Compound  Symmetry  Method  Result
bcc Fe  Im-3m  PET-OMat-S (machine-learned potential)  volume of the unit cell (2 atoms) 22.77 Å³
Ga₂AsSb  P4̄m2, no. 115  PBE+D4  volume of the unit cell 206.9 Å³; number of formula units Z 2
CoCu₂  I4/mmm, no. 139  MEAM (force field)  volume of the unit cell (Z = 2) 70.10 Å³; volume per atom 11.68 Å³
Mg5Tl  Cm  r²SCAN  volume of the unit cell 834.8 Å³; number of atoms in the cell 36; volume per atom 23.19 Å³
CsRbTe  F4̄3m, no. 216  WC  volume of the unit cell 644.3 Å³; number of atoms in the cell 12
CaMgAg₂  P4/mmm, no. 123  r²SCAN  volume of the unit cell (4 atoms) 86.12 Å³; volume per atom 21.53 Å³
HfZrSnSiO8  Pmmm  SevenNet-0 (machine-learned potential)  volume of the unit cell 140.4 Å³; number of formula units Z 1; volume per atom 11.70 Å³
Ti15Sn4WO40  P1  r2SCANh  volume of the unit cell (Z = 1) 644.4 Å³
Mn₅Si₃O₁₂ garnet  -  r2SCAN+U  volume of the unit cell (Z = 8) 1659 Å³
wurtzite gallium nitride  P6₃mc, no. 186  SevenNet-0 (machine-learned potential)  volume of the unit cell 46.99 Å³; number of atoms in the cell 4
TaPt₂Ag  P4/mmm, no. 123  HSE  volume of the unit cell 65.19 Å³; number of atoms in the cell 4
Pt2NiAg2Cu7  Pmmm  EAM (force field)  volume of the unit cell (Z = 1) 155.3 Å³